| compound | symmetry | case | theory | remark | result |
|---|---|---|---|---|---|
| Hf₅Ni₃ | No. 123 | - | SevenNet-0 (machine-learned potential) | - | lowest optical phonon at the zone centre (negative if imaginary) 30.06 cm⁻¹ |
| RbK₂LaBr₆ | No. 146 | biaxial ε_∥ = +0.5%, (0001) plane | r2SCAN | - | lowest optical phonon at the zone centre (negative if imaginary) 36.41 cm⁻¹; mean electronic relative permittivity 2.545; long-wavelength refractive index (mean over directions) 1.595; birefringence (extraordinary less ordinary index) -0.003 |
| Sc2PBi | P63/mmc | at 1 GPa | HSE06 | - | lowest optical phonon at the zone centre (negative if imaginary) 61.23 cm⁻¹ |
| Hf₂PdIn | No. 123 | - | HSE06 | - | lowest optical phonon at the zone centre (negative if imaginary) 77.40 cm⁻¹ |
| GaAl₄As₄Sb | No. 44 | - | r2SCAN | - | lowest optical phonon at the zone centre (negative if imaginary) 60.80 cm⁻¹; mean lattice thermal conductivity at 300 K 35.67 W/(m K); mean lattice thermal conductivity at 300 K with a single isotope of each element 36.22 W/(m K) |
| K₂SnHfSe₄ | No. 10 | [100]–[010] shear strain: +2.25% | PET-MAD-S 1.6 (machine-learned potential) | - | lowest optical phonon at the zone centre (negative if imaginary) 57.13 cm⁻¹ |
| Ag2PbSiTe4 | I-42m | on the lattice of Ag2CdSiTe4 | r2SCAN | - | lowest optical phonon at the zone centre (negative if imaginary) -32.24 cm⁻¹ |
| L12 AuNi₃ | - | - | EAM (force field) | - | lowest optical phonon at the zone centre (negative if imaginary) 132.6 cm⁻¹ |
| VMoNbS6 | Cm | +2% biaxial strain in the (001) plane | r2SCAN+D3(BJ) | - | lowest optical phonon at the zone centre (negative if imaginary) 118.9 cm⁻¹ |
| NiAu₂Ga | No. 47 | - | PBEsol | - | lowest optical phonon at the zone centre (negative if imaginary) 40.82 cm⁻¹ |
| Nb6Cu3Ag | Amm2 | -2.25% biaxial strain in the (010) plane, other dimensions held | PBEsol | - | lowest optical phonon at the zone centre (negative if imaginary) 57.01 cm⁻¹ |
| TaNiCo | No. 194 | at the lattice parameters of TaIrCo | HSE06 | doubtful | lowest optical phonon at the zone centre (negative if imaginary) -668.9 cm⁻¹ |